DFT results

crystal; symmetry; case; functional; result; experimental value
Zn₃S₂Se; P3m1, #156; +1.5% biaxial strain in the (0001) plane; DFT (PBEsol); "lowest q = 0 optical phonon frequency ν_opt (minus sign if imaginary) 58.33 cm⁻¹; direction-averaged lattice contribution to the thermal conductivity at 300 K 15.90 W/(m K); 300 K lattice thermal conductivity (LTC) transverse to the c axis 16.85 W/(m K); lattice thermal conductivity parallel to c (300 K) 14.01 W/(m K); direction-averaged lattice contribution to the thermal conductivity at 300 K with every element isotopically pure 16.65 W/(m K)"; -
Si₆GeCSn₄; C2, #5; -; DFT (r2SCAN); lowest q = 0 optical phonon frequency ν_opt (minus sign if imaginary) 71.60 cm⁻¹; -
CuRb₃I₂; Immm, #71; -; DFT (r2SCAN); lowest q = 0 optical phonon frequency ν_opt (minus sign if imaginary) 36.07 cm⁻¹; -
CdZnCuMgSe₄; I4̄, #82; at 2 GPa; DFT (PBEsol); lowest q = 0 optical phonon frequency ν_opt (minus sign if imaginary) 52.49 cm⁻¹; -
scheelite WSrO₄; -; +1.6% uniaxial strain along [110], other dimensions held; DFT (PBEsol); "lowest q = 0 optical phonon frequency ν_opt (minus sign if imaginary) 70.93 cm⁻¹; one-third of the trace of the high-frequency dielectric tensor 3.586; zero-frequency electronic refractive index (directional average) 1.894"; unstrained WSrO4 (scheelite, I41/a): refractive index = 1.9157 (single crystal, at 435.8 nm, along c, minimum deviation prism)
Mg₅CaAs₄; P3̄m1, #164; -3% biaxial strain in the (10-10) plane; hybrid DFT (HSE06); lowest q = 0 optical phonon frequency ν_opt (minus sign if imaginary) 68.28 cm⁻¹; -
GaInB₂N₄; I4̄2m, #121; -; PET-OMAD-S (machine-learned potential); "lowest q = 0 optical phonon frequency ν_opt (minus sign if imaginary) 206.3 cm⁻¹; direction-averaged lattice contribution to the thermal conductivity at 300 K 33.48 W/(m K); 300 K lattice thermal conductivity (LTC) transverse to the c axis 34.04 W/(m K); lattice thermal conductivity parallel to c (300 K) 32.38 W/(m K); direction-averaged lattice contribution to the thermal conductivity at 300 K with every element isotopically pure 34.12 W/(m K)"; -
SrS₂; Immm, #71; -; DFT (PBEsol); lowest q = 0 optical phonon frequency ν_opt (minus sign if imaginary) 115.1 cm⁻¹; -
Cu₄CdCaO₆; Pmm2, #25; +3% biaxial strain in the (100) plane, other dimensions held; DFT (r2SCAN); lowest q = 0 optical phonon frequency ν_opt (minus sign if imaginary) 72.35 cm⁻¹; -
Al₂NiPtIr₂; P4mm, #99; -; HSEsol; lowest q = 0 optical phonon frequency ν_opt (minus sign if imaginary) 91.85 cm⁻¹; -
Nb2W2CN3; Pm; -; DFT (PBEsol); "lowest q = 0 optical phonon frequency ν_opt (minus sign if imaginary) 169.2 cm⁻¹; EPC constant λ 0.246; 300 K electron mean free path 11.60 nm"; -
GeSi₁₀C; P3m1, #156; -; DFT (r2SCAN); lowest q = 0 optical phonon frequency ν_opt (minus sign if imaginary) 69.84 cm⁻¹; -
Ta₄N₃; I4/mmm, #139; -; DFT (r2SCAN); lowest q = 0 optical phonon frequency ν_opt (minus sign if imaginary) 82.70 cm⁻¹; -
AgTiF₆; P1̄, #2; +1.5% biaxial strain in the (001) plane, other dimensions held; DFT (r2SCAN); lowest q = 0 optical phonon frequency ν_opt (minus sign if imaginary) 83.88 cm⁻¹; -
CdAu2F8; C2/m; on the lattice of MgAu2F8; rVV10; lowest q = 0 optical phonon frequency ν_opt (minus sign if imaginary) -58.57 cm⁻¹; -
ZnCuLa₂; R3m, #160; -; r2SCAN+D3(BJ); lowest q = 0 optical phonon frequency ν_opt (minus sign if imaginary) 98.88 cm⁻¹; -
B6C; R-3m; -; HISS; lowest q = 0 optical phonon frequency ν_opt (minus sign if imaginary) 454.6 cm⁻¹; -
AlGaCu₂Se₄; I4̄, #82; on the lattice of Cu2GaAlS4; DFT (r2SCAN); "lowest q = 0 optical phonon frequency ν_opt (minus sign if imaginary) 32.45 cm⁻¹; one-third of the trace of the high-frequency dielectric tensor 7.686; zero-frequency electronic refractive index (directional average) 2.772"; unstrained CuAl0.5Ga0.5Se2 (alloy, I-42d): electronic permittivity = 5.44 (single crystal, along c, from reflectivity at 3000-4000 cm-1, infrared reflectivity)
Al₂InSc₃N₆; Pmmm, #47; -; DFT (PBEsol); lowest q = 0 optical phonon frequency ν_opt (minus sign if imaginary) 69.15 cm⁻¹; -
Ca3SeC3; P-6m2; -2.25% uniaxial strain along [0001], other dimensions held; B3LYP; lowest q = 0 optical phonon frequency ν_opt (minus sign if imaginary) 82.86 cm⁻¹; -
BeHgZnS3; Imm2; -; DFT (PBEsol); "lowest q = 0 optical phonon frequency ν_opt (minus sign if imaginary) 37.98 cm⁻¹; direction-averaged lattice contribution to the thermal conductivity at 300 K 3.888 W/(m K); direction-averaged lattice contribution to the thermal conductivity at 300 K with every element isotopically pure 3.989 W/(m K)"; -
L12 TaCo3; Pm-3m; +2.4% biaxial strain in the (111) plane; PET-MAD-S 1.6 (machine-learned potential); lowest q = 0 optical phonon frequency ν_opt (minus sign if imaginary) 161.5 cm⁻¹; -
In₂ZnLaAl; I4mm, #107; -; hybrid DFT (HSE06); lowest q = 0 optical phonon frequency ν_opt (minus sign if imaginary) 60.07 cm⁻¹; -
Be₇HgS₅Se₃; P3m1, #156; -; PET-OMat-S+D3(BJ) (machine-learned potential); lowest q = 0 optical phonon frequency ν_opt (minus sign if imaginary) 26.09 cm⁻¹; -
AuSb2; Pnnm; on the lattice of PdSb2; DFT (r2SCAN); lowest q = 0 optical phonon frequency ν_opt (minus sign if imaginary) 41.05 cm⁻¹; -
NiIr₃; P4/mmm, #123; -; PET-OMat-S (machine-learned potential); lowest q = 0 optical phonon frequency ν_opt (minus sign if imaginary) 99.66 cm⁻¹; -
NbTaC₂; P6̄m2, #187; -; DFT (r2SCAN); lowest q = 0 optical phonon frequency ν_opt (minus sign if imaginary) 153.2 cm⁻¹; -
Ga₂CO; I4̄2d, #122; -; SevenNet-0 (machine-learned potential); lowest q = 0 optical phonon frequency ν_opt (minus sign if imaginary) 110.8 cm⁻¹; -
ReB₂; R3̄m, #166; -1.6% biaxial strain in the (10-10) plane; PET-OMAD-S (machine-learned potential); lowest q = 0 optical phonon frequency ν_opt (minus sign if imaginary) 91.79 cm⁻¹; -
Al₄NPAs₂; P4̄2m, #111; +2% biaxial strain in the (001) plane; GFN1-xTB (tight binding); lowest q = 0 optical phonon frequency ν_opt (minus sign if imaginary) 80.22 cm⁻¹; -
TlYSSe; P6̄m2, #187; -2.4% uniaxial strain along [0001]; PET-MAD-S 1.6 (machine-learned potential); lowest q = 0 optical phonon frequency ν_opt (minus sign if imaginary) 34.37 cm⁻¹; -
KNaCd2Bi2; P4mm; -; DFT (PBEsol); lowest q = 0 optical phonon frequency ν_opt (minus sign if imaginary) 21.64 cm⁻¹; -